First-principles data

| Compound | measured | Functional | Remark | Debye temperature (Θ_D) [K] |
|---|---|---|---|---|
| clathrate-I Au3Ba4Ge20 | Debye temperature = 235 K (type-I clathrate, diffraction, single-crystal XRD ADPs) | HSEsol | perhaps far from converged in the k-mesh | 247 |